crystal & space group & case & functional & cubic forces at classical thermal displacements percent of harmonic & four phonon percent of heat carrying phonons scattering & tunnelling percent of conductivity \\
\hline
NiGaAlO4 & Imma & at 300 K & r²SCAN+U & 14 & 2 & 1 \\
CuAu-ordered GaAlAs$_{2}$ & #115 & for T = 300 K & DFT-r2SCAN & 15 & 10 & 0.00 \\
CuMg$_{2}$GaS$_{4}$ & #121 & for T = 300 K & DFT-r2SCAN & 20 & 13 & 3 \\
technetium trichloride & #12 & for T = 300 K & r²SCAN+rVV10 & 16 & 6 & 1 \\
Rh$_{2}$UO$_{6}$ & #136 & for T = 600 K & DFT-r2SCAN & 19 & 7 & 5 \\
BaMnSiSe$_{4}$ & #11 & for T = 300 K & r²SCAN+rVV10 & 19 & 20 & 19 \\
Ba$_{2}$CrN$_{3}$ & #2 & for T = 300 K & DFT-r2SCAN & 15 & 7 & 5 \\
Hf2ZrPt4Sb4 & I-42m & at 300 K & DFT-r2SCAN & 15 & 3 & 1 \\
CuMnCrS$_{4}$ & #74 & for T = 600 K & DFT-r2SCAN & 24 & 10 & 5 \\
BaMgSb$_2$Sn & Cmc2$_1$ & at 300 K & r²SCAN+rVV10 & 24 & 8 & 8 \\
3R-gallium selenide & - & for T = 600 K & r²SCAN+rVV10 & 24 & 18 & 1 \\
hafnium disulfide & #11 & for T = 600 K & DFT-r2SCAN & 22 & 10 & 4 \\
Ba$_{2}$LaAlS$_{5}$ & #36 & for T = 600 K & r²SCAN+rVV10 & 28 & 13 & 17 \\
NaLuSiO4 & Pnma & at 300 K & DFT-r2SCAN & 14 & 4 & 4 \\
ScGa(BO$_{3}$)$_{2}$ & #148 & for T = 300 K & DFT-r2SCAN & 13 & 3 & 2 \\
Th3Sb4 & I-43d & at 300 K & r²SCAN+rVV10 & 15 & 5 & 6 \\
Ba$_{7}$Nb(BO$_{3}$)$_{6}$ & #148 & for T = 300 K & DFT-r2SCAN & 15 & 13 & 35 \\
Ba$_{3}$NbF$_{10}$ & #63 & for T = 300 K & DFT-r2SCAN & 18 & 16 & 28 \\
Ba2InSbO6 & Fm-3m & at 600 K & DFT-r2SCAN & 22 & 26 & 19 \\
BaGd2PtO5 & P4/mbm & at 300 K & DFT-r2SCAN & 16 & 9 & 15 \\
CaNi(CO$_{3}$)$_{2}$ & #148 & for T = 300 K & r²SCAN+U & 13 & 10 & 5 \\
Sr$_{3}$CdPtO$_{6}$ & #167 & for T = 300 K & DFT-r2SCAN & 16 & 5 & 9 \\
CaAl4O7 & C2/c & at 300 K & DFT-r2SCAN & 14 & 7 & 7 \\
TiFeIrGa & #216 & for T = 300 K & DFT-r2SCAN & 12 & 4 & 1 \\